Computed values

In₂Ga₃As₂Bi₃ in Imm2, No. 44 was studied in PBEsol, where its unit cell volume (Z = 2) equals 604.1 Å³.

TaAsO₅ in Pnma, No. 62 was studied in PBE, where its unit-cell volume (Z = 4) equals 456.7 Å³.

BaMg₂Ge₂ in Fmmm, No. 69 was studied in r2SCAN, where its volume of the unit cell equals 494.6 Å³ and its number of formula units Z equals 4.

Rb₂Pb(SeO₄)₂ in R-3m, No. 166 was studied in r2SCAN, where its conventional cell volume (hexagonal axes) equals 636.9 Å³, its number of atoms in the cell equals 39 and its volume per atom equals 16.33 Å³.

MnFeAlB₂ in Amm2, No. 38 was studied in r2SCAN, where its unit cell volume equals 91.90 Å³, its number of atoms in the cell equals 10 and its volume per atom equals 9.190 Å³.

LaSiO in R-3m was studied in HSE06, where its unit cell volume (hexagonal axes, Z = 6) equals 360.7 Å³.

Within PBEsol, MgZnY₄Sc₂N₂ in I4/mmm, No. 139 is found to have a cell volume V of 403.9 Å³, a number of formula units Z of 2 and a volume per atom of 20.20 Å³.

ZrVCu₂Ga₄ in P4mm, No. 99 was studied in PET-OMat-S (machine-learned potential), where its cell volume (Z = 1) equals 124.7 Å³.

MgSnO2 in Pmm2 was studied in rVV10, where its unit cell volume equals 213.8 Å³ and its number of formula units Z equals 3.

Within PET-OMat-S (machine-learned potential), SiO₂ in P6₃22, No. 182 is found to have a cell volume (12 atoms) of 194.0 Å³.

YTa₃O₉ in P2₁/m, No. 11 was studied in r2SCAN, where its cell volume V equals 321.9 Å³ and its number of atoms in the cell equals 26.

BiTe2Br4 in P-1 was studied in r2SCAN+D3(BJ), where its unit cell volume equals 508.4 Å³ and its number of formula units Z equals 2.

Within HSEsol, PMCA Cu₂ZnSnS₄ is found to have a cell volume (8 atoms) of 155.3 Å³.

1T-NbS2 in P-3m1 was studied in HSE06+D3(BJ), where its conventional cell volume equals 53.24 Å³ and its number of atoms in the cell equals 3.

Within HISS, PdCu₂Sn₄ in C2/m, No. 12 is found to have a cell volume V (14 atoms) of 278.7 Å³ and a volume per atom of 19.91 Å³.

Within PET-OMAD-S (machine-learned potential), ZnCN₂ in I-42d, No. 122 is found to have a conventional cell volume of 415.4 Å³ and a number of formula units Z of 8.